DFT results

[r2SCAN] (001) LaB2O4Cl surface in P-1, triclinic, top layer Cl, then La: specific surface energy = 0.28 J m-2
[r2SCAN] (101) SrAg9Ga2 surface in I41/amd, tetragonal: specific surface energy = 0.90 J m-2
[r2SCAN] Y4AgGe2Si3 in R-3m, (10-14) surface: specific surface energy = 1.09 J m-2
[PET-OMat-S+D3(BJ) (machine-learned potential)] (010) AuGaTe3 surface in P-1, triclinic, 12.8 Å film: specific surface energy = 0.43 J m-2